Simulation summary

Au2FeVF7 (Imma) | PBE+U (remark: another spin order may be lower) | net magnetic moment 6.00 μB/formula unit
monoclinic B2 Co1 Fe1 (P2_1/m) | revPBE (remark: other calculations of this phase find no net moment) | net magnetic moment 1.04 μB/formula unit
rhombohedral Co3 O8 V2 (R-3m) | r2SCAN+U | net magnetic moment 9.00 μB/formula unit
trigonal Ba3 N8 O6 P6 (P-3) | HSE | net magnetic moment 0.00 μB/formula unit
CaZrS3 (C2/m) | r2SCAN+rVV10 | net magnetic moment 0.00 μB/formula unit
triclinic O6 Sc1 V3 (P1) | r2SCAN+U | net magnetic moment 0.00 μB/formula unit
monoclinic La2 Na1 O6 Ta1 (P2_1/c) | HSE | net magnetic moment 0.00 μB/formula unit
orthorhombic Al2 Fe3 Si4 (Cmcm) | DFT-LDA | net magnetic moment 0.00 μB/formula unit
orthorhombic C2 Ge1 Ti4 (Cmcm) | r²SCAN | net magnetic moment 0.00 μB/formula unit
monoclinic Cl2 Pb1 Te2 Tl1 (P2_1/m) | r2SCAN+rVV10 | net magnetic moment 0.00 μB/formula unit
orthorhombic Sn3 Te4 (Cmmm) | r²SCAN | net magnetic moment 0.00 μB/formula unit
orthorhombic Cd2 Hg1 Po1 Se2 (Imm2) | r²SCAN | net magnetic moment 0.00 μB/formula unit